Computed values

formula	space group	functional	result
InAlO₃ (indium aluminum oxide)	P6₃/mmc	r2SCAN	RMS displacement per Cartesian direction of O atoms at 0 K 5.0 pm; RMS displacement per Cartesian direction of O atoms at room temperature 6.6 pm; RMS displacement per Cartesian direction of Al atoms at 0 K 4.2 pm; RMS displacement per Cartesian direction of Al atoms at room temperature 5.7 pm; RMS displacement per Cartesian direction of In atoms at 0 K 3.2 pm; RMS displacement per Cartesian direction of In atoms at room temperature 6.2 pm
Mg2(BO3)F	Pnma	r2SCAN	RMS displacement per Cartesian direction of Mg atoms at 0 K 5.0 pm; RMS displacement per Cartesian direction of Mg atoms at room temperature 7.5 pm